First-principles data

Calculations on Hg4SbF5 [C2, no. 5] with r²SCAN+rVV10 yield a unit cell volume of 375.8 Å³, a number of formula units Z of 2 and a volume per atom of 18.79 Å³.